strontium iridium phosphide (SrIr₃P₂) (No. 12) was studied in DFT-r2SCAN, where its states at the Fermi level per eV per atom of its element (Sr 4d) equals 0.20, its states at the Fermi level per eV per atom of its element (Ir 5d) equals 0.43 and its states at the Fermi level per eV per atom of its element (P 3p) equals 0.19.
Within DFT-r2SCAN, the Fe-Ir compound Fe₃Ir (No. 10) is found to have a states at the Fermi level per eV per atom of its element (Fe 3d) of 0.27 and a states at the Fermi level per eV per atom of its element (Ir 5d) of 0.35.